First-principles data

Task: estimate the DFT (r2SCAN) result for Sc6CBi2 (Fm-3m).
Answer: magnitude of ms(Sc) with SOC 0.34 μ_B and total spin magnetic moment with spin-orbit coupling 4.50 μB per formula unit

Task: estimate the DFT (r2SCAN) result for RhCu3Ga3 (P63/m).
Answer: wavelength at the reflectance minimum 540 nm and reflectance R(λ_dip) 47 %

Q: What does r2SCAN+rVV10 give for 43.9Al2O3-56.1HfO2 glass (mol%) (remark: a learned potential made the glass)?
A: The dens. is 6.10 g cm⁻³.

Q: What does DFT (PBEsol) give for a neutral Sr-on-Sb antisite in double perovskite Sr2InSbO6 (40-atom host supercell) (remark: doubtful: the moment doesn't fit the electron count, so bands are partly filled on this k-mesh)?
A: The total magnetic moment per cell is 1.777 μ_B and the largest local spin magnetic moment μ_spin is 0.299 μ_B.

Task: estimate the r2SCAN + SOC result for free carriers (electrons) in CaSn4Te5 (I4/mmm) (remark: The undoped crystal's own electrons and holes change the coefficient by 10 μV/K or more up to 10¹⁹ per cm³ at 600 K and up to 10²⁰ at 900 K, and the second set's often at heavier doping and lower temperature too. Those values, of which some even have their sign reversed, hang on the gap, and on giving electrons and holes the same relaxation time. r2SCAN usually makes a gap too narrow. HSE06 gives these bands a gap of 0.32 eV).
Answer: Seebeck coefficient at 600 K and a carrier concentration of 1e+18 cm⁻³ 27 uV/K, Seebeck coefficient at 600 K and a carrier concentration of 1e+19 cm⁻³ -240 uV/K, Seebeck coefficient at 600 K and a carrier concentration of 1e+20 cm⁻³ -166 uV/K and Seebeck coefficient at 600 K and a carrier concentration of 1e+21 cm⁻³ -97 uV/K

Q: What does r2SCAN + SOC give for holes in β-yttrium sulfide fluoride?
A: The Seebeck coefficient at 300 K and a carrier concentration of 1e+18 cm⁻³ is 507 uV/K, the Seebeck coefficient at 300 K and a carrier concentration of 1e+19 cm⁻³ is 314 uV/K, the Seebeck coefficient at 300 K and a carrier concentration of 1e+20 cm⁻³ is 161 uV/K and the Seebeck coefficient at 300 K and a carrier concentration of 1e+21 cm⁻³ is 47 uV/K.

Task: estimate the DD-r2SCANH result for InAl6BN8 (P3m1).
Answer: calculated bandgap 3.30 eV

Q: What does DFT (r2SCAN) give for NiRhAs4 (P21/c)?
A: The Vzz(Ni) is -2.60 ×10²¹ V/m², the asymmetry parameter of the electric field gradient at Ni is 0.11, the Ni quadrupolar coupling magnitude is 10.2 MHz, the highest-frequency Ni NQR line is 5.11 MHz, the Vzz(Rh) is 0.94 ×10²¹ V/m² and the asymmetry parameter of the electric field gradient at Rh is 0.30.

Q: What does PET-OMat-S (machine-learned potential) give for V4Cr (I4/m)?
A: The bulk modulus K is 182 GPa.

Task: estimate the r2SCAN+rVV10 result for the K3BS3(0 0 1) surface (P21/c) (top layer K, then KS, from the bulk band edges).
Answer: conduction band minimum below the vacuum level 1.06 eV

Q: What does r2SCAN+rVV10 give for NaLiSnSe2 (C2/m)?
A: The density-of-states mass md* for holes is 4.0 mₑ, the effective DOS Nv (T = 300 K) is 2e+20 per cm³ and the valence-band separation Ev1 − Ev2 is 0.17 eV.

Task: estimate the SevenNet-0 (machine-learned potential) result for Bi2OS2 (Ibam).
Answer: formation energy -0.61 eV per atom

Task: estimate the r2SCAN+U result for MnCrGeO6 (P42nm) (at 300 kelvin).
Answer: upper cut-off frequency enclosing 50% of the integrated spectral thermal conductivity κ(ω) 114 cm-1 and upper cut-off frequency enclosing 90% of the integrated spectral thermal conductivity κ(ω) 263 cm-1

Q: What does DFT (r2SCAN) give for a CdV/a-Al2O3 gate stack (remark: a learned potential made the glass; this method failed a lab check: effective work function on HfO₂)?
A: The effective workfunction Φ_eff is 3.878 eV.

Task: estimate the DFT (r2SCAN) result for Ti3PtN (I4/mcm).
Answer: reflectivity (450 nm) 49 %, reflectivity (550 nm) 48 %, reflectivity (633 nm) 53 % and reflectivity (650 nm) 54 %

As measured, unstrained InN (wurtzite, P63mc) has an electron mobility of 3200 cm²/(V s) and a hole mobility of 30 cm²/(V s) (300 K).
Q: What does PBEsol on HSE06 bands + SOC give for indium(III) nitride (uniaxial [1-100] strain of +1.5%)?
A: The electron mobility averaged over all directions at 300 K is 5999 cm2/V·s, the μn (∥ stress, 300 K) is 6044 cm2/V·s, the μn (⊥ stress, avg., 300 K) is 5976 cm2/V·s, the isotropically averaged hole mobility (T = 300 K) is 76.88 cm2/V·s, the hole mobility along the stress direction at 300 K is 45.77 cm2/V·s and the average μh normal to the stress axis at 300 K is 92.44 cm2/V·s.